Computed values

clinopyroxene MgGeO3 | r2SCAN's bands fitted to HSE06's (with spin-orbit coupling) | SOC-included HSE06 gap of the input bands: 4.61 eV
MoO3 (R-3), temperature: 900, bands: hse06, carriers: electrons, doping: 19 | r2SCAN's bands fitted to HSE06's (with spin-orbit coupling) | SOC-included HSE06 gap of the input bands: 3.35 eV
MgCdSeS (P3m1) | r2SCAN's bands fitted to HSE06's (with spin-orbit coupling) | SOC-included HSE06 gap of the input bands: 2.29 eV
Cd3Te2S (P3m1, #156) | r2SCAN's bands fitted to HSE06's (with spin-orbit coupling) | SOC-included HSE06 gap of the input bands: 0.68 eV
ZnGa2GeO6 (R3, #146), temperature: 300, bands: hse06, carriers: electrons, doping: 19 | r2SCAN's bands fitted to HSE06's (with spin-orbit coupling) | SOC-included HSE06 gap of the input bands: 4.12 eV
Cd4BeTe5 (I-4, #82) | r2SCAN's bands fitted to HSE06's (with spin-orbit coupling) | SOC-included HSE06 gap of the input bands: 1.67 eV
Sr3In2P4 (Pnnm, #58), temperature: 600, bands: hse06, carriers: electrons, doping: 19 | r2SCAN's bands fitted to HSE06's (with spin-orbit coupling) | SOC-included HSE06 gap of the input bands: 1.33 eV
LiMoO2 (P-1, #2) | r2SCAN's bands fitted to HSE06's (with spin-orbit coupling) | SOC-included HSE06 gap of the input bands: 1.81 eV
KGaSb4 (Pnma, #62), temperature: 600, bands: hse06, carriers: electrons, doping: 19 | r2SCAN's bands fitted to HSE06's (with spin-orbit coupling) | SOC-included HSE06 gap of the input bands: 0.71 eV
Mg2CdZnSe4 (I-42m) | r2SCAN's bands fitted to HSE06's (with spin-orbit coupling) | SOC-included HSE06 gap of the input bands: 2.60 eV
RbCu2VTe4 (Ama2), temperature: 300, bands: hse06, carriers: electrons, doping: 19 | r2SCAN's bands fitted to HSE06's (with spin-orbit coupling) | SOC-included HSE06 gap of the input bands: 1.15 eV